DFT results

- InAu<sub>4</sub>Sc (Cmmm): r²SCAN imaginary dielectric function ε<sub>2</sub> (interband only) at 3 eV 15, imaginary dielectric function ε<sub>2</sub> (interband only) at 5 eV 7.8
- SnBi2 (C2/m): r2SCAN+rVV10 imaginary dielectric function ε<sub>2</sub> (interband only) at 3 eV 1.3, imaginary dielectric function ε<sub>2</sub> (interband only) at 5 eV 0.55
- GaMoZr<sub>2</sub> (P4/mmm): r²SCAN imaginary dielectric function ε<sub>2</sub> (interband only) at 0.5 eV 58, imaginary dielectric function ε<sub>2</sub> (interband only) at 0.75 eV 40, imaginary dielectric function ε<sub>2</sub> (interband only) at 1 eV 25, imaginary dielectric function ε<sub>2</sub> (interband only) at 1.25 eV 24, imaginary dielectric function ε<sub>2</sub> (interband only) at 1.5 eV 24, imaginary dielectric function ε<sub>2</sub> (interband only) at 2 eV 22
- Ga<sub>2</sub>NbTi<sub>3</sub>N<sub>2</sub> (P3m1): r²SCAN imaginary dielectric function ε<sub>2</sub> (interband only) at 3 eV 13, imaginary dielectric function ε<sub>2</sub> (interband only) at 5 eV 12
- PtCuGa4 (P4/mmm): r²SCAN imaginary dielectric function ε<sub>2</sub> (interband only) at 3 eV 17, imaginary dielectric function ε<sub>2</sub> (interband only) at 5 eV 4.8
- FeCrNb<sub>2</sub> (P4/mmm): r²SCAN imaginary dielectric function ε<sub>2</sub> (interband only) at 0.5 eV 63, imaginary dielectric function ε<sub>2</sub> (interband only) at 0.75 eV 50, imaginary dielectric function ε<sub>2</sub> (interband only) at 1 eV 31, imaginary dielectric function ε<sub>2</sub> (interband only) at 1.25 eV 34, imaginary dielectric function ε<sub>2</sub> (interband only) at 1.5 eV 31, imaginary dielectric function ε<sub>2</sub> (interband only) at 2 eV 29
- AgCu<sub>7</sub> (C2/m): r²SCAN imaginary dielectric function ε<sub>2</sub> (interband only) at 3 eV 6.6, imaginary dielectric function ε<sub>2</sub> (interband only) at 5 eV 6.4
- ZnRhRuNb (F-43m): r²SCAN imaginary dielectric function ε<sub>2</sub> (interband only) at 0.5 eV 42, imaginary dielectric function ε<sub>2</sub> (interband only) at 0.75 eV 32, imaginary dielectric function ε<sub>2</sub> (interband only) at 1 eV 33, imaginary dielectric function ε<sub>2</sub> (interband only) at 1.25 eV 30, imaginary dielectric function ε<sub>2</sub> (interband only) at 1.5 eV 28, imaginary dielectric function ε<sub>2</sub> (interband only) at 2 eV 28